Pd2Al3 intermetallic [I4/mmm, no. 139] was studied in r²SCAN, where its reflectivity (450 nm) equals 54 %, its reflectivity (550 nm) equals 57 %, its reflectivity (633 nm) equals 54 % and its reflectivity (650 nm) equals 52 %.
Within r²SCAN, TiNb2Ir3 intermetallic [Cmmm, no. 65] is found to have a reflectivity (450 nm) of 60 %, a reflectivity (550 nm) of 56 %, a reflectivity (633 nm) of 53 % and a reflectivity (650 nm) of 52 %.
Within r²SCAN, Co2SiP [P21/c, no. 14] is found to have a reflectivity (450 nm) of 43 %, a reflectivity (550 nm) of 50 %, a reflectivity (633 nm) of 52 % and a reflectivity (650 nm) of 53 %.
ScIr5 [Cmmm] was studied in r²SCAN, where its reflectivity (450 nm) equals 63 %, its reflectivity (550 nm) equals 66 %, its reflectivity (633 nm) equals 66 % and its reflectivity (650 nm) equals 66 %.
La4P2TeSe [P2/m, no. 10] was studied in r2SCAN+rVV10, where its reflectivity (450 nm) equals 27 %, its reflectivity (550 nm) equals 25 %, its reflectivity (633 nm) equals 17 % and its reflectivity (650 nm) equals 15 %.
Within r²SCAN, the strontium aluminum silicide SrAlSi [P63/mmc, no. 194] is found to have a reflectivity (450 nm) of 41 %, a reflectivity (550 nm) of 38 %, a reflectivity (633 nm) of 29 % and a reflectivity (650 nm) of 27 %.
Y10Ga3Te3 [P-62m] was studied in r²SCAN, where its reflectivity (450 nm) equals 41 %, its reflectivity (550 nm) equals 49 %, its reflectivity (633 nm) equals 46 % and its reflectivity (650 nm) equals 46 %.
CaNi4Ga8 intermetallic [I4/mmm, no. 139] was studied in r²SCAN, where its reflectivity (450 nm) equals 52 %, its reflectivity (550 nm) equals 49 %, its reflectivity (633 nm) equals 54 % and its reflectivity (650 nm) equals 56 %.